Calculated properties

trigonal Ce$_{2}$CsCl$_{6}$ (space group P$\bar{3}$1m) by r2SCAN+U → E$_{form}$ -2.52 eV atom⁻¹
LiAgCuTaTe4 (space group P222) by DD-PBE0 → calculated lowest direct band-gap energy E$_{dir}$ 2.122 eV